At the r2SCAN+rVV10 level, BaSrBiInO$_6$ (F$\bar{4}$3m, no. 216) shows a unit cell volume of 586.4 Å³ and a number of formula units Z of 4.

At the WC level, Ga$_2$AsSb (P3m1, no. 156) shows a unit cell volume of 104.6 Å³ and a number of formula units Z of 1.

At the DFT-HSE06 level, NaGe$_2$N$_3$ (Cmc2$_1$, no. 36) shows a unit cell volume of 291.6 Å³ and a number of atoms in the cell of 24.

At the MACE-MPA-0+D3(BJ) (machine-learned potential) level, KBiSe$_2$ (R3m, no. 160) shows a unit cell volume (hexagonal axes, 12 atoms) of 361.1 Å³.

According to PET-OMAD-S (machine-learned potential), cubic cesium tin bromide has a unit cell volume of 190.7 Å³ and a number of formula units Z of 1.

At the r2SCAN+rVV10 level, ThPSe (P4/nmm) shows a unit cell volume (Z = 2) of 139.0 Å³ and a volume per atom of 23.16 Å³.

At the PET-OMAD-S (machine-learned potential) level, Hf$_3$TiN$_2$ (Amm2, no. 38) shows a unit cell volume of 171.9 Å³ and a number of formula units Z of 2.

At the DFT-r2SCAN level, Dy3InN (Pm-3m) shows a unit cell volume of 110.0 Å³, a number of formula units Z of 1 and a volume per atom of 22.00 Å³.

At the DFT-r2SCAN level, Mn$_2$FeCo (Cm, no. 8) shows a unit cell volume of 80.79 Å³, a number of formula units Z of 2 and a volume per atom of 10.10 Å³.

At the DFT-r2SCAN level, Lu$_2$Cu$_3$O$_7$ (Pnnm, no. 58) shows a unit cell volume of 557.3 Å³ and a number of formula units Z of 4.

According to PBE+D3(BJ), TaSnSe$_4$ (P$\bar{3}$m1, no. 164) has a unit cell volume (Z = 1) of 139.9 Å³.

According to DFT-r2SCAN, tetragonal DyCo2Si2 (I4/mmm) has a unit cell volume of 143.6 Å³, a number of atoms in the cell of 10 and a volume per atom of 14.36 Å³.

According to DFT-r2SCAN, Ba$_4$P$_2$O (Cmce, no. 64) has a unit cell volume of 893.5 Å³ and a number of formula units Z of 4.

At the DFT-PBEsol level, Cs2NF (Imm2) shows a unit cell volume of 203.0 Å³ and a number of atoms in the cell of 8.

According to DFT-r2SCAN, TiPd$_2$Pt (I4/mmm, no. 139) has a unit cell volume of 238.2 Å³ and a number of atoms in the cell of 16.

According to r2SCAN+U, SnWO$_4$ (tin tungstate) (I4$_1$md, no. 109) has a unit cell volume (Z = 4) of 285.8 Å³.

At the DFT-PBE level, HfTi$_3$Si$_4$ (Pm, no. 6) shows a unit cell volume of 124.2 Å³ and a number of formula units Z of 1.

At the DFT-r2SCAN level, HfAs$_2$O$_7$ (hafnium pyroarsenate) (P2$_1$/c, no. 14) shows a unit cell volume (Z = 4) of 625.2 Å³.

According to DFT-PBEsol, In$_3$GaN$_4$ (P$\bar{4}$3m, no. 215) has a unit cell volume of 115.0 Å³, a number of formula units Z of 1 and a volume per atom of 14.38 Å³.

According to DFT-r2SCAN, Sr$_3$CaAu$_4$ (Im$\bar{3}$m, no. 229) has a unit cell volume (16 atoms) of 425.4 Å³.

At the PET-OMat-S (machine-learned potential) level, In$_4$P$_3$As (Amm2, no. 38) shows a unit cell volume of 435.6 Å³ and a number of formula units Z of 2.

At the DFT-HSE06 level, CaFeMnGe2 (I-4m2) shows a unit cell volume of 191.5 Å³, a number of formula units Z of 2 and a volume per atom of 19.15 Å³.

According to DFT-r2SCAN, Ta$_2$GeC (P6$_3$/mmc, no. 194) has a unit cell volume of 113.1 Å³ and a number of atoms in the cell of 8.

According to WC, Al2PAs (R3m) has a unit cell volume (hexagonal axes) of 263.8 Å³ and a number of formula units Z of 3.